Calculated properties

## NbTiPt$_6$ [No. 123]
MACE-MPA-0 (machine-learned potential) results
conventional cell volume: 125.2 Å³
number of atoms in the cell: 8

## Rb$_2$Hg$_2$PdBr$_8$ [No. 12]
PBE results
conventional cell volume: 950.3 Å³
number of atoms in the cell: 26

## Li2PdH6 [Fm-3m]
MS1 results
conventional cell volume: 291.7 Å³
number of formula units Z: 4

## RuCu$_2$Al [No. 216]
LDA results
conventional cell volume: 193.2 Å³
number of atoms in the cell: 16

## InAlPb$_2$ [No. 123]
LDA results
conventional cell volume: 102.3 Å³
number of formula units Z: 1

## PdNiGe$_2$ [No. 25]
PET-OMat-S (machine-learned potential) results
conventional cell volume (4 atoms): 58.91 Å³

## LiInTe$_2$ [No. 160]
PBEsol results
conventional cell volume (hexagonal axes, Z = 3): 381.7 Å³

## 2H-SnS$_2$ [No. 164]
LDA results
conventional cell volume (Z = 1): 64.25 Å³
volume per atom: 21.42 Å³